Simulation summary

Na6Mg2(CO3)4(SO4) (No. 203) by DFT-r2SCAN -> bulk modulus divided by modulus of rigidity 1.66, speed of longitudinal sound waves 6.61 km/s, S-wave velocity VS 3.82 km/s, average acoustic velocity 4.24 km/s, T_Debye 560 K, glass limit of κ_lat 1.6 W m-1 K-1
YZn (110) grown on BaO (100), fit 2 by r2SCAN+rVV10 (remark: this method failed a lab check: work of separation) -> interfacial work of separation 0.927 J/m^2
TiV2C2 (No. 166) by DFT-r2SCAN -> lowest zone-center optical phonon frequency (negative if imaginary) 159.8 cm^-1
C24H24O18Yb2 (No. 2) by r2SCAN+rVV10 -> valence-band density-of-states effective mass 4.7 m0, NV (300 K) 2.5e+20 cm⁻³, E(VB) − E(VB−1) in the spin channel of the valence-band maximum 0.08 eV, absolute VBM↑–VBM↓ separation 0.00 eV
Cd2FeI6 (No. 12) by r2SCAN+U+rVV10 -> m*h,b 1.3 m0, hole mass along the a-axis 1.5 m0, hole effective mass along c 18 m0
Li4MnCr3(PO4)4 (Pm) by r2SCAN+U -> Curie temperature 14 K, mean-field ordering temperature 31 K, Weiss temperature -28 K, energy span of the magnon dispersion 3.8 meV
Aea2 Si2CN4(100) on Pca21 HfO2(110) by r2SCAN+rVV10 with HSE06 band edges -> valence band offset Ev(Si2CN4) − Ev(HfO2) 0.94 eV, conduction band offset Ec(Si2CN4) − Ec(HfO2) 0.67 eV
Sr2HfO4 (Pbam) by DFT-r2SCAN -> energy above the convex hull 47 meV/atom, E_coh per atom 6.46 eV atom⁻¹, theoretical density 6.68 g/cc, formation energy per atom including spin-orbit coupling -3.410 eV atom⁻¹
RhZnAl3 (No. 14) by DFT-r2SCAN -> Fermi-level DOS projected onto Rh 4d orbitals (per eV per Rh atom) 0.024, Fermi-level DOS projected onto Zn 3d orbitals (per eV per Zn atom) 0.001, Fermi-level DOS projected onto Al 3p orbitals (per eV per Al atom) 0.018
4H-SiC with an Y0.9Si0.1O1.55 overlayer by r2SCAN with hybrid band edges (remark: a learned potential made the glass; this method failed a lab check: barrier for electrons) -> electron barrier height 0.667 eV
BaBiF7 (No. 205) by r2SCAN shifted to the HSE06 gap -> n(0) 1.64, high-frequency relative permittivity 2.68, 589 nm refractive index 1.66, Abbe number 36, direct absorption edge (α = 1 μm⁻¹) 4.39 eV, calculated absorption onset relative to the band gap 0.12 eV
Ca3In2Si3O12 garnet, missing oxygen atom, in the growth that favours it most by r2SCAN with HSE06 band edges (remark: further charges may be stable) -> defect formation energy ΔHD,q (q = +2, EF = EV) -4.00 eV, defect formation energy ΔHD,q (q = +1, EF = EV) -0.36 eV, defect formation energy ΔHD,q (q = 0, EF = EV) 2.52 eV
AgMgF4 (No. 14) by DFT-r2SCAN -> Ag 4d electron count per atom (filled states) 9.3, occupied Ag 4d band center relative to the valence band maximum -2.23 eV, F 2p electron count per atom (filled states) 5.7, occupied F 2p band center relative to the valence band maximum -3.00 eV
interface of InGaAs (In content 56.25%) with In0.4375Al0.5625As0.1875P0.8125, pseudomorphic on InP(001) by HSE06 + SOC -> conduction band offset Ec(In0.4375Al0.5625As0.1875P0.8125) − Ec(In0.5625Ga0.4375As) 0.649 eV, valence band offset Ev(In0.5625Ga0.4375As) − Ev(In0.4375Al0.5625As0.1875P0.8125) 0.497 eV, calculated band gap Eg of In0.5625Ga0.4375As 0.601 eV, calculated band gap Eg of In0.4375Al0.5625As0.1875P0.8125 1.75 eV
Sc3ThZrCN4 (Cm) by DFT-r2SCAN -> mean atomic volume 13.2 Å^3/atom
Y5HfN6 (No. 12) by DFT-r2SCAN (remark: metallic, and in good metals electrons carry most of the heat) -> κel at room temperature from the Wiedemann–Franz relation 40 W m-1 K-1, bulk modulus divided by modulus of rigidity 1.33, speed of longitudinal sound waves 7.30 km/s, S-wave velocity VS 4.47 km/s, average acoustic velocity 4.93 km/s, T_Debye 610 K, glass limit of κ_lat 1.6 W m-1 K-1